Calculated properties

When non-crystalline SiTe (atomic ratio Si:Te = 27:73) is calculated with r2SCAN+rVV10 (remark: a learned potential made the glass), the dens. is 4.573 g cm⁻³, the tensile modulus is 15.641 GPa, the average coordination number is 2.577, the bond length averaged over all bonds is 2.579 angstrom and the formation energy is 0.032 eV atom⁻¹. We ran r2SCAN+rVV10 on a two-dimensional crystal of Sn₂NiF₆ (P3̄) (1 ML) and found that its magnetic moment per atom is 0.22 μ_B/atom. We ran r²SCAN on La₅Nb₂O₁₂ (C2/m) (remark: without LO-TO splitting) and found that its maximum zone-center phonon frequency (no LO-TO splitting) is 711 cm⁻¹. We ran r2SCAN + SOC on KMn(SO₄)₂ (P1̄) and found that its MAE density is 0.67 MJ/m³, its magnetic anisotropy energy (MAE) is 0.68 meV per magnetic atom, its μ₀H_K is 5.9 T, its magnetic hardness parameter κ is 3.22, its upper bound on (BH)_max is 16 kJ/m³ and its spin contribution to the magnetization is 0.28 T. When MgBi₃ (Imm2) is calculated with r2SCAN+rVV10, the density of electronic states at εF is 0.63 per eV per atom. We ran r²SCAN on Pd5Zn (C2/m) and found that its Pd 4d PDOS at EF (states/eV/Pd atom) is 1.34 and its Zn 3d PDOS at EF (states/eV/Zn atom) is 0.008. When lucabindiite (KAs₄O₆Cl) is calculated with r2SCAN+rVV10 and r2SCAN, the ν of the strongest IR band is 585 cm⁻¹, the IIR of the strongest band is 5578 km/mol, the IR intensity summed over all modes is 7587 km/mol and the wavenumber of the highest-lying longitudinal polar phonon is 730 cm⁻¹. When CaCoCrWSe₆ (P1) is calculated with r²SCAN, the V/N is 22.2 A^3/atom. When Zr₂Ir₂BiSb (Pm) is calculated with r²SCAN, the elastic stiffness constant C44 is 70.0 GPa, the elastic stiffness constant C55 is 69.2 GPa, the elastic stiffness constant C66 is 69.2 GPa, the elastic stiffness constant C15 is -0.1 GPa, the elastic stiffness constant C25 is 1.0 GPa and the elastic stiffness constant C35 is -0.3 GPa. We ran r2SCAN+U on Zn₃Ni₃(AsO₄)₄ (P2₁/c) and found that its theoretical minimum direct energy gap is 2.46 eV. When KAgY2F8 (Pmmm) is calculated with r²SCAN, the E_above_hull is 44 meV atom⁻¹, the cohesive energy per atom is 5.25 eV atom⁻¹ and the crystallographic density Dx is 4.50 g cm⁻³. We ran r2SCAN + SOC on CB electrons in Y₃BiO₇ (Cmcm) and found that its Seebeck coefficient at room temperature and a carrier concentration of 1e+18 cm⁻³ is -444 μV K⁻¹, its Seebeck coefficient at room temperature and a carrier concentration of 1e+19 cm⁻³ is -251 μV K⁻¹, its Seebeck coefficient at room temperature and a carrier concentration of 1e+20 cm⁻³ is -93 μV K⁻¹ and its Seebeck coefficient at room temperature and a carrier concentration of 1e+21 cm⁻³ is -25 μV K⁻¹. When Ca₂RhH₅ (I4mm) is calculated with r²SCAN, the EFG Vzz (Ca) is -0.78 ×10²¹ V/m², the Ca quadrupolar asymmetry parameter ηQ is 0.05, the magnitude of CQ(Ca) is 0.774 MHz, the highest Ca NQR frequency is 0.166 MHz, the EFG Vzz (Rh) is -6.03 ×10²¹ V/m² and the Rh quadrupolar asymmetry parameter ηQ is 0.00. When Ce₂CrRhP₂O₂ (P4̄m2) is calculated with HSE06, the theoretical VBM–CBM gap is 0.00 eV. When PbCuP₂O₇ (P2₁/c) (calculated at 300 K) is calculated with r²SCAN, the median mean free path of heat carriers is 15 nm, the median heat-carrier speed is 1.9 km/s and the median relaxation time of heat-carrying phonons is 7.3 ps. When BaRh₅Sb₃ (Cmcm) is calculated with r²SCAN, the Ba 5p orbital occupancy per atom is 6.0, the mean energy of the filled barium 5p states measured from the Fermi level is -13.67 eV, the Rh 4d orbital occupancy per atom is 8.5, the mean energy of the filled rhodium 4d states measured from the Fermi level is -2.37 eV, the Sb 5s orbital occupancy per atom is 1.5 and the mean energy of the filled antimony 5s states measured from the Fermi level is -10.24 eV.